Within r²SCAN, Ag9Al2Mg [P4/mmm] is found to have a real relative permittivity (n² − k²) at 633 nm of -14 and an imaginary permittivity ε″ at 633 nm of 6.9.
Within r²SCAN+rVV10, C14H16CuN8O10 [P-1] is found to have a depth of the opposite-spin VBM below the overall VBM of 0.19 eV and a conduction band edge splitting ΔE_c between spin channels of 0.73 eV.
Within r²SCAN, Sr3Pt2Ge2 [Immm] is found to have a Ge-site V_zz of 5.40 ×10²¹ V/m², an unsigned quadrupole coupling constant (QCC) of Ge of 25.6 MHz and a highest Ge NQR frequency of 4.23 MHz.
Within r²SCAN, AgGaLa2S5 [Cmc2_1] is found to have a bulk modulus B_0 of 66 GPa.
Within r²SCAN, Fe8Ge2B3 [Pmmn] is found to have a N(E_F) of 0.46 per eV per atom.
Within r²SCAN, In2GaN3 [P-3m1] (at 20 GPa) is found to have a lowest zone-center optical phonon frequency (negative if imaginary) of 130.5 cm⁻¹, an isotropic average of the lattice thermal conductivity tensor at 300 K of 16.63 W/mK, a lattice thermal conductivity perpendicular to the c axis at 300 K of 15.51 W/mK, a c-axis lattice thermal conductivity at 300 K of 18.88 W/mK and an average lattice thermal conductivity of the isotopically pure crystal at 300 K of 16.70 W/mK.
Electron transport in hexagonal O3Pm2 was studied in r²SCAN + spin-orbit coupling, where its Seebeck coefficient at 600 K and a carrier concentration of 1e+18 cm⁻³ equals -616 μV/K, its Seebeck coefficient at 600 K and a carrier concentration of 1e+19 cm⁻³ equals -418 μV/K, its Seebeck coefficient at 600 K and a carrier concentration of 1e+20 cm⁻³ equals -228 μV/K and its Seebeck coefficient at 600 K and a carrier concentration of 1e+21 cm⁻³ equals -95 μV/K.
Si4CSn2Ge [P1] was studied in GGA-PBEsol, where its mean atomic volume equals 19.6 Å3/atom.
Ni6SnZr [P4/mmm] was studied in r²SCAN, where its Bader volume averaged over Zr sites equals 11.9 Å3, its Bader volume averaged over Ni sites equals 12.4 Å3 and its Bader volume averaged over Sn sites equals 14.9 Å3.
C8H6Cl4 [P-1] (on the lattice of C8H6Br4) was studied in r²SCAN+D4 (remark: doubtful), where its hole effective mass m_h* harmonically averaged over directions equals 4.338 m₀.
Within r²SCAN, Ca3GaN3 [P6_3/m] is found to have a c_V(298 K) of 0.616 J/(g K).
Within r²SCAN+rVV10, tetragonal KAlF4(001) with a bcc W(100) overlayer is found to have a shortest distance across the interface of 3.31 Å and an interface dipole Δ of 1.03 eV.
Ti4CuAu [P4/mmm] was studied in r²SCAN, where its mean atomic volume equals 16.1 Å3/atom.
Within HSE06 + spin-orbit coupling, La3N2Sb [Pmmn] is found to have a Seebeck coefficient along c at zero doping and T = 300 K of -117 μV/K, a Seebeck coefficient along c at zero doping and T = 600 K of -69 μV/K and a Seebeck coefficient along c at zero doping and T = 900 K of -63 μV/K.
F10LiPu4 [P-1] was studied in r²SCAN+U, where its formation energy from the elements equals -3.70 eV per atom.
Ti6WCo5 [Immm] was studied in r²SCAN, where its elastic stiffness C11 equals 277 GPa, its elastic stiffness C12 equals 97.8 GPa, its elastic stiffness C13 equals 109 GPa, its elastic stiffness C22 equals 293 GPa, its elastic stiffness C23 equals 97.9 GPa and its elastic stiffness C33 equals 276 GPa.
Electron transport in O3Te [R-3c] was studied in HSE06 + spin-orbit coupling, where its peak τ-scaled power factor σS²/τ at 300 K equals 3.0 ×10¹⁰ W/(m K² s), its peak τ-scaled power factor σS²/τ at 600 K equals 8.2 ×10¹⁰ W/(m K² s) and its peak τ-scaled power factor σS²/τ at 900 K equals 15 ×10¹⁰ W/(m K² s).
La8P3STe4 [R-3m] was studied in r²SCAN+rVV10, where its wavelength of the reflectance dip equals 710 nm and its R_min at the reflectivity dip equals 10 %.
macedonite (O3PbTi) was studied in HSE, where its theoretical smallest valence-to-conduction band gap at the same k-point equals 3.960 eV.
Within r²SCAN, C5Ti5V [C2/m] is found to have a V-site V_zz of -2.18 ×10²¹ V/m², an asymmetry parameter of the electric field gradient at V of 0.97, an unsigned quadrupole coupling constant (QCC) of V of 2.74 MHz and a highest V NQR frequency of 0.528 MHz.
Within HSE06 + spin-orbit coupling, electrons in Pb2O(OH)I [C2/m] is found to have a Seebeck coefficient at 900 K and a carrier concentration of 1e+18 cm⁻³ of -646 μV/K, a Seebeck coefficient at 900 K and a carrier concentration of 1e+19 cm⁻³ of -448 μV/K, a Seebeck coefficient at 900 K and a carrier concentration of 1e+20 cm⁻³ of -259 μV/K and a Seebeck coefficient at 900 K and a carrier concentration of 1e+21 cm⁻³ of -104 μV/K.
Al3CaIr2 [Cmcm] was studied in r²SCAN, where its formation energy from the elements equals -0.82 eV per atom.
BaPtSO6 [P312] was studied in r²SCAN, where its electron band mass equals 2.19 m₀.
Within r²SCAN, CuY3Zn2 [Cmmm] is found to have a formation energy from the elements of -0.33 eV per atom.
Within r²SCAN+rVV10 with HSE06 band edges, the orthorhombic MgSiN2(010)/pyrochlore Gd2Ti2O7(100) interface (remark: 4f levels left out) is found to have a VBM of the film relative to the substrate of 1.68 eV and a CBM of the film relative to the substrate of 2.78 eV.
Within HSE06 + spin-orbit coupling, chalcopyrite As2SnZn is found to have an intrinsic thermopower at 600 K of -430 μV/K and an intrinsic thermopower at 900 K of -276 μV/K.
Ag2Cl6CsIn [R3] was studied in r²SCAN+rVV10, where its mean atomic volume equals 26.7 Å3/atom.
Al3Ca4Zn [Pmm2] was studied in r²SCAN, where its imaginary dielectric function ε_2 (interband only) at 3 eV equals 5.5 and its imaginary dielectric function ε_2 (interband only) at 5 eV equals 5.0.
Within r²SCAN, MnRh5Zn6 [Immm] is found to have an intraband plasma frequency of 4.23 eV, a square root of the mean-square Fermi velocity of 5.62 ×10⁵ m/s, a product of resistivity and mean free path of 16.8 ×10⁻¹⁶ Ω m², a lowest Drude plasma frequency of 3.97 eV, a Drude plasma energy (maximum over directions) of 4.51 eV and a ρ × λ (best axis) of 15.0 ×10⁻¹⁶ Ω m².
N5Si3Y [P2_12_12_1] was studied in r²SCAN, where its energy above hull (E_hull) equals 31 meV/atom, its energy of cohesion equals 6.11 eV per atom and its mass density equals 3.97 g/cm3.
CoNi2W [Cmcm] was studied in r²SCAN, where its magnetic moment per atom equals 0.00 μB per atom.
Within r²SCAN, Fe4Si [I4/m] is found to have a bare intraband plasma frequency ħω_p of 5.95 eV, a lowest plasmon frequency of 19.26 eV, a plasmonic figure of merit −ε′/ε″ at 633 nm of 0.19, a solar absorptance α_s (opaque) of 36 %, a visible light transmittance of a 10 nm film of 26 % and a hyperbolic bandwidth of 0.00 eV.